Simulation summary

Calculations on MgF$_2$ (110)/TiAl (001) with r2SCAN+rVV10 (remark: this method missed its lab check) yield a static permittivity of the film along the normal of 5.39.